crystal & space group & theory & result \\
\hline
trigonal PbCrSbO6 & P-31c & r2SCAN+U & sizes of spin moments (with spin-orbit coupling, Cr) 2.38 μB \\
Bi2MgMnO6 & P21/c & r2SCAN+U & sizes of spin moments (with spin-orbit coupling, Mn) 2.59 μB \\
Li3Pa3USe8 & R-3m & DFT (r2SCAN) & sizes of spin moments (with spin-orbit coupling, Pa) 1.14 μB; sizes of spin moments (with spin-orbit coupling, U) 2.38 μB; net spin moment (with spin-orbit coupling) 7.66 μB per formula unit \\
orthorhombic RhUS3 & Pnma & DFT (r2SCAN) & sizes of spin moments (with spin-orbit coupling, U) 1.82 μB \\
orthorhombic ZrNi5Pt6 & Cmmm & DFT (r2SCAN) & sizes of spin moments (with spin-orbit coupling, Pt) 0.21 μB; net spin moment (with spin-orbit coupling) 4.92 μB per formula unit \\
Rb2RhTe3O12 & R-3m & DFT (r2SCAN) & sizes of spin moments (with spin-orbit coupling, Rh) 0.50 μB \\
tetragonal Sc4FeIr3 & I4/mmm & DFT (r2SCAN) & sizes of spin moments (with spin-orbit coupling, Fe) 2.40 μB \\
trigonal CsNp(PO4)2 & P-3 & DFT (r2SCAN) & sizes of spin moments (with spin-orbit coupling, Np) 1.66 μB; net spin moment (with spin-orbit coupling) 1.79 μB per formula unit \\